Computed values

Within WC, Cd2Cs2LaS6Sc (No. 12) (1 + 1 superlattice) is found to have an onset of strong absorption (10 per μm) of 2.707 eV, a reflectance at 589 nm of 21.38 %, a refractive index at 589 nm of 2.720, an extinction coefficient at 589 nm of 0.001, a refractive index at 193 nm of 1.905 and an extinction coefficient at 193 nm of 1.577.
BiC3LuN6 (No. 146) was studied in PBEsol, where its onset of strong absorption (10 per μm) equals 2.803 eV, its reflectance at 589 nm equals 20.32 %, its refractive index at 589 nm equals 2.642, its extinction coefficient at 589 nm equals 0.000, its refractive index at 193 nm equals 1.746 and its extinction coefficient at 193 nm equals 1.056.
Within HSE06, PbSSe (No. 18) (2 + 2 superlattice) is found to have an onset of strong absorption (10 per μm) of 1.915 eV, a reflectance at 589 nm of 28.00 %, a refractive index at 589 nm of 3.130, an extinction coefficient at 589 nm of 0.576, a refractive index at 193 nm of 1.674 and an extinction coefficient at 193 nm of 1.881.
chalcopyrite CuBSe2 (I-42d) (-1.5% biaxial strain in the (001) plane) was studied in HSE06, where its onset of strong absorption (10 per μm) equals 3.657 eV, its reflectance at 589 nm equals 23.21 %, its refractive index at 589 nm equals 2.859, its extinction coefficient at 589 nm equals 0.000, its refractive index at 193 nm equals 2.224 and its extinction coefficient at 193 nm equals 1.909.
Within PBEsol, Cu2ZnSiSe4 (Pmn21) is found to have an onset of strong absorption (10 per μm) of 2.176 eV, a reflectance at 589 nm of 32.19 %, a refractive index at 589 nm of 3.575, an extinction coefficient at 589 nm of 0.401, a refractive index at 193 nm of 1.942 and an extinction coefficient at 193 nm of 2.139.
As2BaGeO8 (No. 12) (-1.6% biaxial strain in the (001) plane) was studied in PBEsol, where its onset of strong absorption (10 per μm) equals 4.574 eV, its reflectance at 589 nm equals 10.80 %, its refractive index at 589 nm equals 1.979, its extinction coefficient at 589 nm equals 0.000, its refractive index at 193 nm equals 2.093 and its extinction coefficient at 193 nm equals 0.634.
GeSe4Sn (No. 82) (3 + 3 superlattice) was studied in r2SCAN+D3(BJ), where its onset of strong absorption (10 per μm) equals 2.325 eV, its reflectance at 589 nm equals 28.88 %, its refractive index at 589 nm equals 3.323, its extinction coefficient at 589 nm equals 0.032, its refractive index at 193 nm equals 1.865 and its extinction coefficient at 193 nm equals 1.761.
Cd2InNaS4 (No. 25) was studied in HSE06, where its onset of strong absorption (10 per μm) equals 3.189 eV, its reflectance at 589 nm equals 17.04 %, its refractive index at 589 nm equals 2.403, its extinction coefficient at 589 nm equals 0.081, its refractive index at 193 nm equals 2.409 and its extinction coefficient at 193 nm equals 1.229.
When S2Sn (P-3m1) is measured, the refractive index is 2.85 (in the basal plane). Within DD-RSH-CAM, 4H-S2Sn is found to have an onset of strong absorption (10 per μm) of 3.341 eV, a reflectance at 589 nm of 21.53 %, a refractive index at 589 nm of 2.731, an extinction coefficient at 589 nm of 0.000, a refractive index at 193 nm of 3.093 and an extinction coefficient at 193 nm of 1.814.
Within mTASK, Cs6OTe2 (P-3m1) (at 0.5 GPa) is found to have an onset of strong absorption (10 per μm) of 5.080 eV, a reflectance at 589 nm of 8.169 %, a refractive index at 589 nm of 1.800, an extinction coefficient at 589 nm of 0.000, a refractive index at 193 nm of 2.067 and an extinction coefficient at 193 nm of 0.978.